Calculated properties

formula  space group  method  result
ZrTa2SnN  P4/nmm  r2SCAN  volume of the conventional unit cell 167.2 Å³; number of atoms in the cell 10
ordered HgS0.5Se0.5  #123  SevenNet-0 (machine-learned potential)  conventional cell volume (4 atoms) 93.26 Å³
RhIn2  #225  HISS  unit cell volume 249.1 Å³; number of atoms in the cell 12
PtPdSi  F-43m  PBEsol  volume of the conventional unit cell (12 atoms) 181.6 Å³; volume per atom 15.14 Å³
KSnH  #11  HSE06  volume of the conventional unit cell 168.1 Å³; number of atoms in the cell 6; volume per atom 28.02 Å³
Ag13Ta12N11  #187  r2SCAN  conventional cell volume 482.4 Å³; number of formula units Z 1
ZrNb2Co4Ge4  #71  r2SCAN  unit cell volume (22 atoms) 309.7 Å³; volume per atom 14.08 Å³
Sb2TeSeBr2  #6  HSE06+D3  unit-cell volume (6 atoms) 191.9 Å³
Rb12Th6Se19  Cm  r2SCAN+rVV10  cell volume (Z = 2) 2563 Å³
Ag2CuAlO4  P2/m  r2SCAN+U  volume of the unit cell 90.72 Å³; number of formula units Z 1
CoRuBe6  P4/mmm  r2SCAN  volume of the conventional unit cell 70.48 Å³; number of formula units Z 1
Ru3RhSn8  #89  r2SCAN  unit cell volume (Z = 1) 235.3 Å³; volume per atom 19.61 Å³
BiSb2Te  #164  r2SCAN  unit cell volume (12 atoms) 394.6 Å³
CaMgRh2N2  #123  PBEsol  unit-cell volume (6 atoms) 84.56 Å³
ordered Cs0.5K0.5HI2  #97  MS0  unit-cell volume 645.5 Å³; number of atoms in the cell 16
InGa2AlP4  Pm  vdW-DF2  unit-cell volume 192.2 Å³; number of formula units Z 1